optB88-vdW predicts that SeS2 in C2 has a conventional cell volume of 149.0 Å³ and a number of formula units Z of 2.
PBE predicts that IrPtCu<sub>6</sub> in P-6m2, hexagonal has a conventional cell volume (Z = 1) of 102.1 Å³.
r2SCAN predicts that Sc<sub>3</sub>MgRu<sub>2</sub> in P4/mmm, tetragonal has a conventional cell volume of 113.6 Å³, a number of formula units Z of 1 and a volume per atom of 18.94 Å³.
LDA gives KBiZr<sub>2</sub>O<sub>6</sub> in Fm-3m, cubic a conventional cell volume of 548.2 Å³ and a number of formula units Z of 4.